{"compound": "SnAgF₅ (110) surface", "space_group": "C2/c, No. 15", "system": "Ag termination above F, from the bulk band edges", "method": "hybrid DFT (HSE06)", "conduction band minimum below the vacuum level [eV]": 5.08}
{"compound": "TlNaO₂ (101) surface", "space_group": "I4₁/amd, No. 141", "system": "slab thickness = 8.5 Å", "method": "DFT (r2SCAN)", "conduction band minimum below the vacuum level [eV]": 3.49}
{"compound": "ordered ZnTe₀.₁₂₅Se₀.₈₇₅ (100) surface", "space_group": "F4̄3m, No. 216", "system": "half a layer of Zn termination above TeSe₃, from the bulk band edges", "method": "hybrid DFT (HSE06)", "conduction band minimum below the vacuum level [eV]": 3.58}
{"compound": "ordered Sr₀.₈Ca₀.₂Te (110) surface", "space_group": "I4/mmm, No. 139", "system": "Sr₄CaTe₅ termination above Sr₄CaTe₅, from the bulk band edges", "method": "hybrid DFT (HSE06)", "conduction band minimum below the vacuum level [eV]": 2.46}
{"compound": "ordered Hf₀.₅Zr₀.₅O₂ (103) surface", "space_group": "I4₁md, No. 109", "system": "2 O termination above HfZr (out of Hf₃Zr), 2 O, 2 O and 2 O, from the bulk band edges", "method": "hybrid DFT (HSE06)", "conduction band minimum below the vacuum level [eV]": 3.09}
{"compound": "Ta₄Ba₅O₁₅ (0001) surface", "space_group": "P3̄m1, No. 164", "system": "Ba termination above 3 O, from the bulk band edges", "method": "hybrid DFT (HSE06)", "conduction band minimum below the vacuum level [eV]": 1.29}
{"compound": "Fr₃As (0001) surface", "space_group": "P6₃/mmc, No. 194", "system": "slab thickness = 5.7 Å", "method": "HISS", "conduction band minimum below the vacuum level [eV]": 1.64}
{"compound": "FeBi₄S₇ (311̄) surface", "space_group": "C2/m, No. 12", "system": "S termination above Bi, from the bulk band edges", "method": "DFT (r2SCAN)", "conduction band minimum below the vacuum level [eV]": 3.81}